Simulation summary

Compound; Symmetry; Functional; Result
Ba2PdGa3Al4; P-4m2; DFT-r2SCAN; "absorption cross section per particle volume (C_abs/V) for a small sphere immersed in water, 400 to 700 nm 13 μm²/μm³; absorption cross section per particle volume (C_abs/V) for a small sphere immersed in water, 700 to 1350 nm 6.0 μm²/μm³"
HoAl3(BO3)4; R32; DFT-r2SCAN; "Al-site V_zz -0.35 ×10²¹ V/m²; EFG asymmetry parameter η at the Al site 0.37; magnitude of C_Q(Al) 1.24 MHz; highest NQR transition frequency for Al 0.362 MHz"